First-principles data

Within r2SCAN, monoclinic Na3CrV2S6 (space group C2/m, no. 12) is found to have a mean electron effective mass of 1.30 electron masses.

Within r2SCAN, hexagonal ordered Hf0.5Zr0.5CuGa (space group P-6m2, no. 187) (remark: metallic, and in good metals electrons carry most of the heat) is found to have a bulk over shear modulus of 1.52, a longitudinal sound speed of 5.29 km/s, a transverse sound speed of 3.13 km/s, a mean sound speed of 3.47 km/s, a Debye temperature of 408 K and a minimum lattice thermal conductivity of 1.0 W/(m K).

Within r2SCAN, cubic Ca3LaO4 (space group Pm-3m, no. 221) is found to have a volume of 14.8 Å³ per atom.

Mg5IrAg (space group P4/mmm) was studied in r2SCAN (remark: metallic, and in good metals electrons carry most of the heat), where its bulk over shear modulus equals 2.13, its longitudinal sound speed equals 4.54 km/s, its transverse sound speed equals 2.44 km/s, its mean sound speed equals 2.73 km/s, its Debye temperature equals 301 K and its minimum lattice thermal conductivity equals 0.72 W/(m K).

Hf2Au3 (space group I4/mmm) was studied in r2SCAN, where its absorption of a small sphere in water (400 to 700 nm) equals 15 μm²/μm³ and its absorption of a small sphere in water (700 to 1350 nm) equals 5.4 μm²/μm³.

orthorhombic Ba3Al2Ge2 (space group Immm, no. 71) was studied in r2SCAN, where its mean Bader basin volume (Ba) equals 31.5 Å³, its mean Bader basin volume (Al) equals 21.9 Å³ and its mean Bader basin volume (Ge) equals 43.3 Å³.

monoclinic CaLaY2Se4 (space group P2/m, no. 10) was studied in r2SCAN+rVV10, where its states at the Fermi level equals 0.43 per eV per atom.

Within r2SCAN, rhombohedral Gd5Fe2B6 (space group R-3m, no. 166) is found to have an electrons per atom (filled shells, Gd 5d) of 2.2, a band centre from the Fermi level (filled shells, Gd 5d) of -1.90 eV, an electrons per atom (filled shells, Gd 4f) of 7.0, a band centre from the Fermi level (filled shells, Gd 4f) of -5.12 eV, an electrons per atom (filled shells, Fe 3d) of 6.8 and a band centre from the Fermi level (filled shells, Fe 3d) of -2.26 eV.

tetragonal ordered Ti0.5Zr0.5Zn (space group P4/mmm, no. 123) was studied in SevenNet-0 (machine-learned potential), where its elastic constant C11 equals 102.7 GPa, its elastic constant C12 equals 109.0 GPa, its elastic constant C13 equals 119.3 GPa, its elastic constant C33 equals 116.8 GPa and its elastic constant C44 equals 33.82 GPa.

monoclinic SnV3O8 (space group Cm, no. 8) was studied in r2SCAN+U, where its energy above hull equals 75 meV/atom, its density equals 4.54 g/cm³ and its formation energy with spin-orbit coupling equals -2.263 eV/atom.

Neutral antisite nickel on the ruthenium sublattice (NiRu) (next to 9 Al, 1 Ni and 4 Ru) in orthorhombic Ru2NiAgAl6 (space group Amm2, no. 38) (relative to the pure elements, supercell of 30 atoms) was studied in r2SCAN+rVV10, where its formation energy equals 1.25 eV.

hexagonal Sc2RuGa3 (space group P6_3/mmc, no. 194) was studied in r2SCAN, where its site moments (Sc) equals 0.15 μB.

ZnLuGaSe2STe (space group P1) was studied in r2SCAN, where its volume equals 27.3 Å³ per atom.

Within r2SCAN, orthorhombic Be4Si2O7(OH)2 (space group Cmc2_1, no. 36) is found to have an energy above hull of 0.0 meV/atom, a cohesive energy of 5.89 eV/atom and a density of 2.62 g/cm³. When it is measured, the density is 2.6 g/cm³ (bertrandite, 298 K).

The (100) surface of cubic Zr2Co6B (space group Fm-3m, no. 225) (top layer a half layer of Co, then 2 Zr and, on the other side, top layer a half layer of Co, then Co4B) was studied in r2SCAN, where its mean surface energy equals 2.59 J/m² and its mean tensile surface stress averaged over directions equals 1.9 N/m.

Within r2SCAN with HSE06 band edges, substitutional holmium on the calcium site (HoCa) in monoclinic Ca3ZrSi2O9 (space group P2_1/c, no. 14) (on the 4e position, fractional coordinates 0.12, 0.17, 0.09) (remark: further charges may be stable) is found to have an emission width at 300 K (hole capture at charge 0) of 0.73 eV.